Simulation summary

1. Ca2HfIr3 (P63/mmc), neutral Hf vacancy, 36-atom cell, from the pure elements: TM (remark: doubtful: it includes the strain energy of another functional's geometry) defect formation energy 4.02 eV
2. Ga2Ti5N3 (R-3m), neutral gallium monovacancy (V_{Ga}), Ga-rich: r2SCAN defect formation energy 2.86 eV